With r²SCAN, we obtain for SnGeSi [Pmm2, no. 25] a conventional cell volume (Z = 4) of 306.4 Å³ and a volume per atom of 25.54 Å³. Calculations on LiSrCuClF₅ [P1, no. 1] with HISS yield a conventional cell volume of 129.5 Å³ and a number of formula units Z of 1. Calculations on NbTaSnSe₆ [P3m1, no. 156] with LDA yield a conventional cell volume of 195.6 Å³ and a number of formula units Z of 1. Calculations on Pt₃Cu₂Zn [P3̄m1, no. 164] with r²SCAN yield a conventional cell volume (6 atoms) of 81.54 Å³. Calculations on Eu₂CrTaO₆ [Pn3̄, no. 201] with r2SCAN+U yield a conventional cell volume of 489.6 Å³, a number of formula units Z of 4 and a volume per atom of 12.24 Å³. With r²SCAN, we obtain for ZrTi₂O₆ [P1, no. 1] a conventional cell volume of 392.8 Å³ and a number of atoms in the cell of 36. Calculations on MoAu₂ [Immm, no. 71] with GGA-PBEsol yield a conventional cell volume of 97.24 Å³ and a number of atoms in the cell of 6. Calculations on SrCaPt₂Ga [C2, no. 5] with r²SCAN yield a conventional cell volume of 224.4 Å³ and a number of formula units Z of 2.